r2SCAN+rVV10 run on Zr5C2N3 (No. 139) finished: unit-cell volume = 248.1 Å³, number of atoms in the cell = 20, volume per atom = 12.40 Å³
GGA-PBE run on NaNbO3 (No. 160) finished: cell volume V (hexagonal axes, Z = 3) = 191.0 Å³, volume per atom = 12.73 Å³
r2SCAN+rVV10 run on Y2C3Te (C2/m) finished: volume of the unit cell = 271.3 Å³, number of atoms in the cell = 12
r²SCAN run on HfMnRu2 (No. 225) finished: volume of the conventional unit cell = 244.6 Å³, number of atoms in the cell = 16
AM05 run on cubic perovskite BaNbO3 finished: cell volume = 68.24 Å³, number of formula units Z = 1, volume per atom = 13.65 Å³
SOGGA run on Hf3TaAs (No. 221) finished: volume of the conventional unit cell = 112.4 Å³, number of atoms in the cell = 5
WC run on ScFeGa5 (No. 123) finished: conventional cell volume = 110.9 Å³, number of atoms in the cell = 7
GGA-PBE run on MgLu2O4 (No. 139) finished: volume of the conventional unit cell (Z = 2) = 166.7 Å³
GGA-PBEsol run on Ti2MnAu2CoAl2 (No. 115) (remark: doubtful) finished: cell volume V = 113.0 Å³, number of formula units Z = 1
HSE run on Zr3InB (Pm-3m) finished: unit cell volume = 100.2 Å³, number of formula units Z = 1
r²SCAN run on Ba2YCu3O6 (No. 123) finished: volume of the unit cell = 351.8 Å³, number of formula units Z = 2
r²SCAN run on Hf2TiNi9 (No. 166) finished: cell volume V (hexagonal axes) = 438.8 Å³, number of atoms in the cell = 36
GGA-PBEsol run on Cu3TaSe2STe (Cm) finished: conventional cell volume = 355.1 Å³, number of atoms in the cell = 16
r2SCAN+rVV10 run on K5(O2)Br3 (No. 123) finished: unit-cell volume (10 atoms) = 297.5 Å³, volume per atom = 29.75 Å³
r2SCAN+rVV10 run on NiW2Se4Cl2 (No. 164) finished: volume of the unit cell = 182.6 Å³, number of formula units Z = 1, volume per atom = 20.29 Å³
PET-OMAD-S+D3(BJ) (machine-learned potential) run on rock-salt SrSe (Fm-3m) finished: conventional cell volume = 228.2 Å³, number of formula units Z = 4, volume per atom = 28.53 Å³